When C2H3KN8O2 (P-1) is calculated with r²SCAN+rVV10, the electron mass (at 8° from c) is 1.3 m_e, the electron mass (at 20° from [1−10]) is 4.3 m_e and the electron mass (at 14° from [110]) is 10 m_e.
We ran r2SCAN meta-GGA on ScPdPt6 (#123) and found that its mean interband ε2 from 800 to 2500 nm is 58.
When LaGaPoO6 (#163) is calculated with r2SCAN meta-GGA, the energy above hull is 32 meV/atom, the cohesive energy is 4.87 eV/atom, the density is 6.72 g/cm³ and the formation energy with spin-orbit coupling is -1.903 eV/atom.
When amorphous SiO2/In2O3-doped ZnO (10.7 mol% SiO2 and 7 mol% In2O3) is calculated with r²SCAN+rVV10 (remark: a learned potential made the glass), the electronic dielectric constant is 3.95 and the static dielectric constant is 11.8.